DFT results

| Compound | Symmetry | Method | Result |
|---|---|---|---|
| Fe2OBr2 | Fddd | r2SCAN+U | effective mass of electrons along the crystallographic c axis 1.1 m_e; electron effective mass along a 1.9 m_e; electron m* (∥ b) 2.5 m_e |
| InP/In₀.₅₆₂₅Al₀.₁₂₅Ga₀.₃₁₂₅As heterostructure grown on InP(001) | - | HSE06+SOC | CBM of In₀.₅₆₂₅Al₀.₁₂₅Ga₀.₃₁₂₅As relative to InP -0.234 eV; VBM of InP relative to In₀.₅₆₂₅Al₀.₁₂₅Ga₀.₃₁₂₅As -0.380 eV; computed energy gap of InP 1.38 eV; computed energy gap of In₀.₅₆₂₅Al₀.₁₂₅Ga₀.₃₁₂₅As 0.771 eV |